crystal & space group & functional & result \\
\hline
orthorhombic K2S3 (dipotassium trisulfide) & Cmc2_1 & r2SCAN+rVV10 & hole effective mass along the c axis 2.5 m₀; effective mass of holes in the a direction 3.2 m₀; hole effective mass along [010] 8.4 m₀ \\
monoclinic Ni3Mn3Te2O16 & Cm & r2SCAN+U & hole effective mass along [010] 2.4 m₀; effective mass of holes in the a direction 2.9 m₀ \\